Simulation summary

Na2MnO3 [C2/m]; r²SCAN+U; cell volume V 247.4 Å³; number of formula units Z 4
ellisite (Tl₃AsS₃) [R3m, rhombohedral]; rSCAN; cell volume V (hexagonal axes) 579.5 Å³; number of atoms in the cell 21